Calculated properties

Rb2TeCl2Br4 (I4/m) / DFT (LDA) / unit cell volume (Z = 2) 537.7 Å³